Calculated properties

formula  space group  theory  shortest Ti nearest-neighbour distance [angstrom]  largest Ti–ligand distance in the first coordination shell [angstrom]
Zr2Ti3Ge4  P21/c  r2SCAN meta-GGA  2.539  3.263